Computed values

VNi15Si4 in P4/mmm / r²SCAN / unscreened Drude plasma energy 1.87 eV / lowest principal unscreened plasma frequency 1.31 eV / first (lowest) plasmon energy 19.52 eV / plasmonic figure of merit −ε′/ε″ at 633 nm 0.37 / percentage of solar radiation absorbed by an opaque slab 34 % / luminous transmittance T_lum for a 10 nm thin film 15 %
hexagonal TiTe2 (titanium ditelluride) in P6_3mc, hexagonal / r²SCAN+rVV10 / unscreened Drude plasma energy 2.63 eV / lowest principal unscreened plasma frequency 0.82 eV / first (lowest) plasmon energy 5.99 eV / percentage of solar radiation absorbed by an opaque slab 56 % / luminous transmittance T_lum for a 10 nm thin film 45 % / width of the hyperbolic frequency range 0.14 eV
cubic TaVMoFe in F-43m, cubic / r²SCAN / unscreened Drude plasma energy 4.82 eV / first (lowest) plasmon energy 10.56 eV / plasmonic figure of merit −ε′/ε″ at 633 nm 0.02 / percentage of solar radiation absorbed by an opaque slab 37 % / luminous transmittance T_lum for a 10 nm thin film 16 % / mean ε2 over 800–2500 nm (interband only, no Drude term) 51
hexagonal BaPd2In9 in P6/mmm, hexagonal / r²SCAN / unscreened Drude plasma energy 4.07 eV / lowest principal unscreened plasma frequency 4.00 eV / first (lowest) plasmon energy 11.18 eV / plasmonic figure of merit −ε′/ε″ at 633 nm 0.84 / percentage of solar radiation absorbed by an opaque slab 27 % / luminous transmittance T_lum for a 10 nm thin film 18 %